| Crystal | Space group | Case | Method | Remark | Result |
|---|---|---|---|---|---|
| ZrOTe | P4/nmm, no. 129 | Nb_Zr defect | DFT-HSE06 | - | (1+/0) CTL above the VBM 0.06 eV; (1+/0) CTL below the CBM 1.23 eV |
| sodium silicide NaSi | C2/c, no. 15 | V_Si defect, frac. coords [0.06, 0.2, 0.69], Wyckoff symbol 8f | DD-RSH-CAM | - | (2+/1+) CTL above the VBM 0.34 eV; (2+/1+) CTL below the CBM 1.51 eV; (1+/0) CTL above the VBM 0.75 eV; (1+/0) CTL below the CBM 1.09 eV; (0/1-) CTL above the VBM 1.53 eV; (0/1-) CTL below the CBM 0.31 eV |
| PdGeO4 | C2/m | interstitial Ge | DFT-HSE06 | - | (4+/3+) CTL above the VBM 1.72 eV; (4+/3+) CTL below the CBM 1.39 eV |
| theta-Al2O3 | C2/m | F on O's site next to interstitial H | PBE0 | - | (2+/0) CTL above the VBM 4.03 eV; (0/2-) CTL above the VBM 6.93 eV |
| Sc6WO12 | R-3 | interstitial H | r2SCAN with HSE06 band edges | - | (1+/0) CTL above the VBM 3.68 eV; (1+/0) CTL below the CBM 0.98 eV |
| CsNaTe | P4/nmm | Sb on Te's site | DFT-HSE06 | - | (2+/1+) CTL above the VBM 0.02 eV; (2+/1+) CTL below the CBM 2.87 eV; (1+/0) CTL above the VBM 0.42 eV; (1+/0) CTL below the CBM 2.48 eV; (0/1-) CTL above the VBM 1.42 eV; (0/1-) CTL below the CBM 1.47 eV |
| yttrium tungsten oxide Y2WO6 | P2_12_12_1, no. 19 | O_i defect | DFT-HSE06 | - | (2+/1+) CTL above the VBM 1.39 eV; (2+/1+) CTL below the CBM 3.60 eV; (1+/0) CTL above the VBM 1.67 eV; (1+/0) CTL below the CBM 3.32 eV; (0/2-) CTL above the VBM 2.73 eV; (0/2-) CTL below the CBM 2.25 eV |
| ilmenite-type MgTiO3 | - | Ti_Mg defect | DFT-HSE06 | - | (2+/1+) CTL above the VBM 3.75 eV; (2+/1+) CTL below the CBM 1.56 eV; (1+/0) CTL above the VBM 4.71 eV; (1+/0) CTL below the CBM 0.60 eV |
| wollastonite-type CaGeO3 | - | Cl_O defect, crystallographic site 2i, (x, y, z) = (0.23, 0.64, 0.54) | DFT-HSE06 | - | (1+/1-) CTL above the VBM 3.78 eV; (1+/1-) CTL below the CBM 1.71 eV |
| ScGa7N8 | Cm | Mg on Sc's site | DD-RSH-CAM | further charges may be stable | (0/1-) CTL above the VBM 0.92 eV; (0/1-) CTL below the CBM 2.84 eV |
| defect chalcopyrite ZnAl2Se4 | - | Ni_Zn defect | r2SCAN with HSE06 band edges | - | (1+/0) CTL above the VBM 0.46 eV; (1+/0) CTL below the CBM 2.84 eV; (0/1-) CTL above the VBM 2.14 eV; (0/1-) CTL below the CBM 1.16 eV |
| lanthanum sulfide La2S3 | Pnma, no. 62 | Zr_La defect, multiplicity 4, Wyckoff letter c, fractional position 0.26, 0.25, 0.96 | r2SCAN+rVV10 with HSE06 band edges | - | (1+/0) CTL above the VBM 1.71 eV; (1+/0) CTL below the CBM 0.02 eV |
| cinnabar-type HgSe | P3221 | As on Se's site | DFT-HSE06 | - | (1+/1-) CTL above the VBM 0.62 eV; (1+/1-) CTL below the CBM 0.80 eV |
| beta-Si3N4 | - | H_i-H_i pair | DFT-r2SCAN | - | (2+/0) CTL above the VBM 0.66 eV; (0/2-) CTL above the VBM 4.45 eV |
| quartz (SiO2) | P3_221, no. 154 | C_O-Mg_Si pair | PBE0 | C_O–Mg_Si(+2) has rearranged away from the named sites; C_O–Mg_Si(+2) may not be converged; C_O–Mg_Si(+1) may not be converged | (2+/1+) CTL above the VBM 3.55 eV |
| X1-La2SiO5 | - | Si_i defect | r2SCAN with HSE06 band edges | further charges may be stable | (4+/2+) CTL above the VBM 3.53 eV; (4+/2+) CTL below the CBM 2.70 eV; (2+/0) CTL above the VBM 4.04 eV; (2+/0) CTL below the CBM 2.20 eV; (0/2-) CTL above the VBM 4.29 eV; (0/2-) CTL below the CBM 1.95 eV |
| hexagonal La2O3 | P-3m1 | N on O's site next to interstitial H | DFT-HSE06 | - | (0/2-) CTL above the VBM 4.11 eV; (0/2-) CTL below the CBM 1.20 eV |
| stannite Cu2CdSiTe4 | I-42m, no. 121 | P_Si defect | DFT-HSE06 | - | (1+/0) CTL above the VBM 0.64 eV; (1+/0) CTL below the CBM 0.65 eV; (0/1-) CTL above the VBM 1.05 eV; (0/1-) CTL below the CBM 0.24 eV |
| copper zinc aluminum sulfide CuZn2AlS4 | I-42m, no. 121 | In_Zn defect | DD-RSH-CAM | further charges may be stable | (1+/1-) CTL above the VBM 3.28 eV; (1+/1-) CTL below the CBM 0.66 eV |
| NdBi2O4I | P4/mmm | Co on Nd's site | DFT-HSE06 | 4f levels left out | (0/1-) CTL above the VBM 0.33 eV; (0/1-) CTL below the CBM 1.72 eV |
| galena (PbS) | Fm-3m | interstitial Fe | r2SCAN+rVV10 with HSE06 band edges | further charges may be stable | (3+/2+) CTL above the VBM 0.14 eV; (3+/2+) CTL below the CBM 0.67 eV; (2+/1+) CTL above the VBM 0.71 eV; (2+/1+) CTL below the CBM 0.09 eV |
| Ag2In2TeSe3 | C2, no. 5 | V_In defect | r2SCAN+rVV10 with HSE06 band edges | further charges may be stable | (1+/1-) CTL above the VBM 0.18 eV; (1+/1-) CTL below the CBM 0.75 eV |
| rubidium samarium oxide RbSmO2 | R-3m, no. 166 | N_O defect | DFT-HSE06 | 4f levels left out | (0/1-) CTL above the VBM 2.36 eV; (0/1-) CTL below the CBM 2.58 eV |
| La3CuSiS7 | P6_3, no. 173 | V_Cu defect | DFT-HSE06 | further charges may be stable | (1+/1-) CTL above the VBM 0.37 eV; (1+/1-) CTL below the CBM 2.30 eV |
| Cd2B2O5 | P-1, no. 2 | Li_Cd defect, crystallographic site 2i, (x, y, z) = (0.23, 0.35, 0.09) | DD-RSH-CAM | further charges may be stable | (0/1-) CTL above the VBM 2.35 eV; (0/1-) CTL below the CBM 3.91 eV |
| lanthanum niobium oxide LaNbO4 | I4_1/a, no. 88 | Mg_La defect | r2SCAN with HSE06 band edges | - | (2+/1+) CTL above the VBM 1.05 eV; (2+/1+) CTL below the CBM 4.72 eV; (1+/1-) CTL above the VBM 1.17 eV; (1+/1-) CTL below the CBM 4.61 eV |
| Ag2SnSe2S | Cmc2_1, no. 36 | Ag_Sn defect | DFT-HSE06 | - | (1-/2-) CTL above the VBM 0.79 eV; (1-/2-) CTL below the CBM 0.03 eV |
| ZrP2S6 | P4_2/m, no. 84 | O_S defect, 8k site at (0.21, 0.31, 0.18) | r2SCAN with HSE06 band edges | - | (1+/0) CTL above the VBM 0.13 eV; (1+/0) CTL below the CBM 2.37 eV |
| Sr2TeF2 | I4/mmm, no. 139 | V_Te defect | r2SCAN with HSE06 band edges | further charges may be stable | (2+/1+) CTL above the VBM 1.53 eV; (2+/1+) CTL below the CBM 1.59 eV; (1+/0) CTL above the VBM 2.27 eV; (1+/0) CTL below the CBM 0.85 eV |
| T-YTaO4 | - | Ta_Y defect | r2SCAN with HSE06 band edges | further charges may be stable | (2+/1+) CTL above the VBM 4.09 eV; (2+/1+) CTL below the CBM 1.96 eV; (1+/0) CTL above the VBM 5.05 eV; (1+/0) CTL below the CBM 1.00 eV |
| monoclinic Cu2SiS3 | Cc, no. 9 | S_i defect | r2SCAN with HSE06 band edges | further charges may be stable | (0/2-) CTL above the VBM 1.85 eV; (0/2-) CTL below the CBM 0.60 eV |
| monoclinic CaGa2O4 | - | Ca_Ga defect, reduced coordinates (0.3, 0.1, 0.89), position 4e | r2SCAN with HSE06 band edges | further charges may be stable | (1+/1-) CTL above the VBM 1.42 eV; (1+/1-) CTL below the CBM 3.46 eV |